{"formula": "monoclinic PtMn2S6", "sg": "C2/m", "case": "(2 0 -1) surface plane, 3 S termination above Mn2Pt, from the bulk band edges", "xc": "HSE06", "VBM depth below vacuum [eV]": 6.35}
{"formula": "monoclinic CrPS4 (chromium thiophosphate)", "sg": "C2/m", "case": "(0 0 1) surface plane, 2 S termination above S, from the bulk band edges", "xc": "HSE06", "VBM depth below vacuum [eV]": 6.67}